DFT results

compound  space group  case  theory  result
Tl<sub>2</sub>PtBr<sub>4</sub>Cl<sub>2</sub>  C2/m  -  r2SCAN+rVV10  hole eff. mass (3° from bc-plane normal) 1.2 m0; hole effective mass along b 1.7 m0; valence-band hole effective mass at an angle of 3° to c 2.6 m0
Mn<sub>2</sub>CoGe  F-43m  magnesium at the cobalt position, 1 in 8  PBEsol+DMFT  max. long-lived d moment (PM state) 3.378 Bohr magnetons; largest instantaneous d-shell moment m<sub>inst</sub> 3.566 Bohr magnetons
MoSeI  F-43m  -  r2SCAN meta-GGA  energy above hull (E<sub>hull</sub>) 19 meV atom⁻¹; cohesive energy 3.73 eV per atom; ρ 6.70 g/cm3; ΔH<sub>f</sub> (incl. SOC) -0.582 eV per atom
Ca<sub>2</sub>Mg<sub>3</sub>Y(110)  P4/mmm  8.1 Å film  r2SCAN meta-GGA  WF 3.3 eV
YRuGa  P-6m2  -  PET-OMAD-S (machine-learned potential)  B<sub>0</sub> 108 GPa
BaCoTeO<sub>6</sub>  C2  at 300 K  r2SCAN+U  frequency at 50% cumulative lattice thermal conductivity for 100 nm grains 71 cm⁻¹; frequency at 90% cumulative lattice thermal conductivity for 100 nm grains 233 cm⁻¹
Y<sub>3</sub>PuS<sub>6</sub>  P2<sub>1</sub>/m  -  r2SCAN meta-GGA  magnitude of the Pu spin magnetic moment with spin-orbit coupling 4.60 Bohr magnetons
Tl<sub>2</sub>MnSnTe<sub>4</sub>  I-42m  -  r2SCAN+rVV10  V<sub>zz</sub>(Tl) 2.67 ×10²¹ V/m²; (V<sub>xx</sub> − V<sub>yy</sub>)/V<sub>zz</sub> at the Tl site 0.68; V<sub>zz</sub>(Mn) -0.68 ×10²¹ V/m²; (V<sub>xx</sub> − V<sub>yy</sub>)/V<sub>zz</sub> at the Mn site 0.00; magnitude of the Mn quadrupole coupling constant 5.39 MHz; highest ν<sub>NQR</sub>(Mn) 1.62 MHz
strontium metaniobate  C2/m  electrons in the conduction band  r2SCAN with spin–orbit coupling  Seebeck coefficient α for a doping density of 1e+18/cm³ at 900 K -730 uV/K; Seebeck coefficient α for a doping density of 1e+19/cm³ at 900 K -532 uV/K; Seebeck coefficient α for a doping density of 1e+20/cm³ at 900 K -336 uV/K; Seebeck coefficient α for a doping density of 1e+21/cm³ at 900 K -160 uV/K
Ruddlesden–Popper K<sub>3</sub>Cd<sub>2</sub>F<sub>7</sub>  I4/mmm  -  r2SCAN meta-GGA  cell volume per atom 18 Å3/atom
CaInNpCl<sub>6</sub>  P-31c  -  r2SCAN+U  cell volume per atom 33 Å3/atom
WBO<sub>4</sub>  I4<sub>1</sub>/amd  -  HSE06 hybrid DFT  B (HSE06) 288 GPa; shear modulus calculated with the HSE06 hybrid functional 138 GPa; modulus of elasticity (HSE06) 358 GPa
antiperovskite La<sub>3</sub>InC  -  -  r2SCAN meta-GGA  V<sub>zz</sub>(La) -31.8 ×10²¹ V/m²; (V<sub>xx</sub> − V<sub>yy</sub>)/V<sub>zz</sub> at the La site 0.00; magnitude of the La quadrupole coupling constant 158 MHz; highest ν<sub>NQR</sub>(La) 33.9 MHz; V<sub>zz</sub>(In) 0.00 ×10²¹ V/m²; V<sub>zz</sub>(C) 0.00 ×10²¹ V/m²
LaPdBi  F-43m  carbon at the bismuth position, in the growth that favours it most  r2SCAN+rVV10 with HSE06 band edges  E<sub>f</sub>(q = +1, E<sub>F</sub> = E<sub>VBM</sub>) 4.80 eV; E<sub>f</sub>(q = 0, E<sub>F</sub> = E<sub>VBM</sub>) 4.53 eV; E<sub>f</sub>(q = -1, E<sub>F</sub> = E<sub>VBM</sub>) 4.54 eV
GdTbCl<sub>6</sub>  C2  -  r2SCAN+rVV10  total magnetic moment without the Tb 4f contribution 7 μB per formula unit; magnetization μ<sub>0M</sub> (Tb-4f moments not included) 0.33 T
C<sub>14</sub>H<sub>6</sub>Ag<sub>2</sub>N<sub>2</sub>O<sub>10</sub>U  P-1  -  r2SCAN+rVV10  number of electrons in occupied 1s states per H atom 0.7; centroid of the occupied H 1s PDOS (E<sub>VBM</sub> = 0) -6.22 eV